Cu(001) on NbB(010) (CrB structure) by r²SCAN+rVV10 → work of separation 3.61 J/m², work of adhesion (at most twice the metal's surface energy) 3.61 J/m², contact angle 38 degrees, spacing 2.00 Å
P2/c GdTaO4(001)/Pna21 MgSiN2(010) stack by r²SCAN+rVV10 → work of separation 2.88 J/m², shortest distance across 1.67 Å, interface dipole 1.12 eV
Fm-3m Al(100)/Fm-3m BaO(100) stack by r²SCAN+rVV10 (remark: this method failed a lab check: work of separation) → work of separation 0.988 J/m²
Pnma NiGe(001)/Cm AlGa3N4(010) [wurtzite (11-20)] stack by r²SCAN+rVV10 (remark: this method failed a lab check: work of separation) → work of separation 2.01 J/m²
Fd-3m YPt2(110) on Fm-3m Au(111) by r²SCAN+rVV10 → work of separation 2.62 J/m², shortest distance across 2.60 Å, contact potential -0.784 eV
Bi(0001) on top of B-terminated Mo2B(001) by r²SCAN+rVV10 → work of separation 1.12 J/m², work of adhesion (at most twice the metal's surface energy) 0.62 J/m², contact angle 0 degrees, spacing 1.99 Å
R-3c Cr2O3(0001)/F-43m InP(111)B stack by r²SCAN+rVV10 → work of separation 1.19 J/m², shortest distance across 2.12 Å, interface dipole -0.791 eV
Pna21 ZnCl2(010) on P4/nmm CaHBr(001) by r²SCAN+rVV10 → work of separation 0.173 J/m², shortest distance across 3.32 Å, interface dipole 0.0857 eV
I-42d SiO2(110) on P21 HfZrO4(001) [ferroelectric hafnia (100)] by r²SCAN+rVV10 → work of separation 3.20 J/m², shortest distance across 1.64 Å, interface dipole 1.35 eV
Fm-3m Au(100)/C2/c V2Se9(110) stack by r²SCAN+rVV10 (remark: this method failed a lab check: work of separation) → work of separation 0.825 J/m²
Na(110) on top of V-terminated V2AlC(0001) by r²SCAN+rVV10 → work of separation 1.47 J/m², work of adhesion (at most twice the metal's surface energy) 0.53 J/m², contact angle 0 degrees, spacing 2.79 Å
Os(0001) on top of ZrSiO4(100) by r²SCAN+rVV10 (remark: this method failed a lab check: a work of adhesion's change between two substrates) → work of separation 1.26 J/m², work of adhesion (at most twice the metal's surface energy) 1.26 J/m², contact angle 131 degrees